DFT results

compound; symmetry; case; theory; remark; result
SmAsTe; Pnma; -; r²SCAN+rVV10; -; ΔH_f -1.44 eV per atom
RhSi/Ge(111) contact; -; -; r2SCAN; -; specific interface energy γ_i 0.915 J m⁻²
AuAsTe4; C2/m; -; r²SCAN+rVV10; -; "zz component of the As electric-field-gradient tensor in its principal axis system -1.72 ×10²¹ V/m²; asymmetry parameter of the electric field gradient at As 0.65; magnitude of e²qQ/h at the As site 12.9 MHz; highest As NQR frequency 6.89 MHz"
CaYIr4; F-43m; (001) plane strained biaxially by +3%, remaining dimensions unchanged; PET-OMat-S (machine-learned potential); -; lowest zone-centre optic mode frequency (negative when imaginary) 39.01 cm-1
Ag2CdGeTe4; I-4; -; r²SCAN+rVV10 and r²SCAN; -; "largest longitudinal piezoelectric stress constant 0.11 C/m2; maximum longitudinal piezoelectric strain constant 2.9 pC/N; maximum shear piezoelectric charge constant 7.8 pC/N; magnitude of the hydrostatic piezoelectric coefficient d_h 0.0 pC/N; effective g_33 along the optimum direction 23.2 mV m/N; max. thickness-mode k² 0.1 %"
In3SnS6; P21/m; -; r²SCAN+rVV10; elastically unstable; single-crystal elastic constant C46 -2.2 GPa
Pt2InSb; P-6m2; -; r2SCAN; -; "Pt 5d projected DOS at the Fermi level (states/eV per Pt atom) 0.25; In 5s projected DOS at the Fermi level (states/eV per In atom) 0.060; In 5p projected DOS at the Fermi level (states/eV per In atom) 0.23; Sb 5s projected DOS at the Fermi level (states/eV per Sb atom) 0.062; Sb 5p projected DOS at the Fermi level (states/eV per Sb atom) 0.48"
SrPd2In; Pmma; -; r2SCAN; -; "magnitude of e²qQ/h at the In site 236 MHz; highest In NQR frequency 39.3 MHz"
nickel carbodiimide (NiCN2); R-3m; -4.5% isotropic strain within the (0001) plane; LDA; -; maximum spin magnetic moment on a single atom 1.018 μB
KTaBr3Cl3; R3m; -; r²SCAN+rVV10; -; energy separation ΔE to the next valence band 0.09 eV
cubic ScPd3(111) on a hexagonal TaS2(0001) substrate; -; -; r²SCAN+rVV10; -; "W_sep 2.21 J m⁻²; shortest distance across the interface 2.38 Å; contact potential difference Φ(film) − Φ(substrate) -1.66 eV"
Ni8In2Sb; C2/m; -; r2SCAN; -; "free-carrier plasma frequency 4.35 eV; RMS Fermi velocity 3.34 ×10⁵ m/s; interconnect figure of merit ρλ 9.43 ×10⁻¹⁶ Ω m²; minimum plasma frequency 4.13 eV; maximum plasma energy ħω_p 4.65 eV; ρλ along the most favorable axis 8.79 ×10⁻¹⁶ Ω m²"
KLiPdCl6; P312; -1.6% biaxial strain in the (11-20) plane; DD-RSH-CAM; -; theoretical E_gap 4.17 eV
HfNiPtGa; F-43m; -; r2SCAN; -; "absorptive part of the interband relative permittivity at 0.5 eV 46; absorptive part of the interband relative permittivity at 0.75 eV 49; absorptive part of the interband relative permittivity at 1 eV 32; absorptive part of the interband relative permittivity at 1.25 eV 17; absorptive part of the interband relative permittivity at 1.5 eV 11; absorptive part of the interband relative permittivity at 2 eV 13"
B2 PdAl; -; (001) plane strained biaxially by +1.6%, remaining dimensions unchanged; PBEsol; -; "density of states within about 0.2 eV of the Fermi energy 0.322 states/eV per atom; mean magnitude of the group velocity on the Fermi surface 10.40 10⁵ m/s; energy relative to the unstrained structure 7.406 meV atom⁻¹; average in-plane stress (tensile positive) 5.183 GPa"
Bi2AsN; P4/mmm; at the lattice parameters of Y2AsN; PBEsol; -; lowest zone-centre optic mode frequency (negative when imaginary) -217.1 cm-1